r2SCAN gives Cu3Ag [Imma, no. 74] a volume of the conventional unit cell (16 atoms) of 207.0 Å³.
PET-OMat-S (machine-learned potential) gives HfTi2Ru2NiGa2Al [Amm2, no. 38] a unit cell volume (Z = 2) of 277.5 Å³.
HSE06 gives SrLa2InN [P4/mmm, no. 123] a unit-cell volume (5 atoms) of 138.4 Å³.
r2SCAN predicts that Na5Np3O12 [P-62m, no. 189] has a volume of the conventional unit cell of 274.6 Å³ and a number of atoms in the cell of 20.
EAM (force field) predicts that MoAl5 [R-3c, no. 167] (remark: doubtful: it relaxed to a cell whose proportions differ from the given one's by over 8%) has a unit cell volume (hexagonal axes, Z = 6) of 613.4 Å³ and a volume per atom of 17.04 Å³.
PBEsol predicts that LiAgNiTe2 [C2/m, no. 12] has a volume of the conventional unit cell of 242.5 Å³ and a number of atoms in the cell of 10.
r2SCAN gives Ti2MnRh2AuGa2 [P-4m2] a unit cell volume (Z = 1) of 113.4 Å³.
r2SCAN+D3(BJ)-ATM gives tetragonal zircon bismuth vanadate [I4_1/amd, no. 141] a unit cell volume (24 atoms) of 341.2 Å³.